Calculated properties

NiRh2O4 in I41/amd; r2SCAN+U; n(Ni 3d) per atom summed over filled states: 8.2; occupied Ni 3d band center relative to the valence band maximum: -4.36 eV; n(Rh 4d) per atom summed over filled states: 7.3; occupied Rh 4d band center relative to the valence band maximum: -2.40 eV; n(O 2p) per atom summed over filled states: 5.0; occupied O 2p band center relative to the valence band maximum: -4.97 eV
Y4InSnO in Cmcm; r²SCAN; n(Y 4d) per atom summed over filled states: 1.8; Y 4d-band center vs. E_F (occupied states): -2.30 eV; n(In 5s) per atom summed over filled states: 1.2; In 5s-band center vs. E_F (occupied states): -5.79 eV; n(In 5p) per atom summed over filled states: 2.7; In 5p-band center vs. E_F (occupied states): -1.55 eV